At the LDA level, K2WCl6 (Fm-3m) shows a unit cell volume (Z = 4) of 809.0 Å³.
According to PET-OMat-S (machine-learned potential), rhombohedral Mg3 S2 Sn2 Te3 (R3m) has a unit cell volume (hexagonal axes) of 770.1 Å³, a number of atoms in the cell of 30 and a volume per atom of 25.67 Å³.
At the r2SCAN level, orthorhombic Ni1 Pt3 S4 (Fmmm) shows a unit cell volume (Z = 4) of 573.9 Å³.
At the r2SCAN level, orthorhombic caesium lead bromide shows a unit cell volume of 769.4 Å³ and a number of formula units Z of 4.
At the r2SCAN+rVV10 level, monoclinic As2 Ba2 Sr1 (P2₁/c) shows a unit cell volume (Z = 4) of 813.4 Å³.
According to PBEsol, tetragonal Ga1 Ir4 Sc5 (P4/mmm) has a unit cell volume of 166.0 Å³ and a number of atoms in the cell of 10.
According to r2SCAN, rhombohedral Bi3 Ga2 In4 (R3̄m) has a unit cell volume (hexagonal axes, 27 atoms) of 745.7 Å³.
At the r2SCAN level, cubic Mg1 Ni3 S4 (P4̄3m) shows a unit cell volume (8 atoms) of 137.2 Å³ and a volume per atom of 17.15 Å³.
At the rev-vdW-DF2 level, Ta3Nb (Fm-3m) shows a unit cell volume of 288.1 Å³ and a number of atoms in the cell of 16.
At the HSE06 level, orthorhombic Rb2 Sb2 Ti1 (Ibam) shows a unit cell volume (20 atoms) of 822.1 Å³ and a volume per atom of 41.11 Å³.
At the PET-OMAD-S+D3(BJ) (machine-learned potential) level, monoclinic Bi2 Sb2 Se3 Te3 (Cm) shows a unit cell volume (20 atoms) of 563.5 Å³.
According to PBEsol, IrNiGe2 (Pmn21) has a unit cell volume (8 atoms) of 115.5 Å³ and a volume per atom of 14.43 Å³.
At the PBEsol level, monoclinic Au2 Pd1 Sn6 (C2/m) shows a unit cell volume of 460.2 Å³ and a number of formula units Z of 2.
At the HSE06 level, Ba2Cu3AgO4 (C2/m) shows a unit cell volume (20 atoms) of 344.4 Å³.
At the r2SCAN level, trigonal N5 Sb3 Sc6 (P3̄m1) shows a unit cell volume (Z = 1) of 215.9 Å³ and a volume per atom of 15.42 Å³.
At the PBE+U level, TlFe3O6 (P2/c) shows a unit cell volume (20 atoms) of 261.8 Å³.
According to HISS, monoclinic As1 Sb5 Sr2 (Cm) has a unit cell volume of 520.5 Å³, a number of formula units Z of 2 and a volume per atom of 32.53 Å³.
According to r2SCAN, trigonal Au2 Ge2 Sc1 Y1 (P3m1) has a unit cell volume (6 atoms) of 118.6 Å³.
At the r2SCAN level, tetragonal Ca1 La2 Zn3 (P4/mmm) shows a unit cell volume (6 atoms) of 155.4 Å³ and a volume per atom of 25.90 Å³.
At the r2SCAN level, hexagonal As3 Mo3 Sr2 (P6̄m2) shows a unit cell volume (Z = 2) of 362.2 Å³.
According to r2SCAN+rVV10, cubic ordered MgSe₀.₇₅S₀.₂₅ (P4̄3m) has a unit cell volume of 200.9 Å³ and a number of atoms in the cell of 8.
At the BEEF-vdW level, tetragonal As2 Ca1 Rb2 Sr1 (P4̄m2) shows a unit cell volume of 232.8 Å³ and a number of atoms in the cell of 6.
According to PBEsol, trigonal Ag1 Cl2 Na1 (P3m1) has a unit cell volume of 252.8 Å³ and a number of atoms in the cell of 12.
According to r2SCAN, Mg2NBr (R-3m) has a unit cell volume (hexagonal axes, 12 atoms) of 182.9 Å³.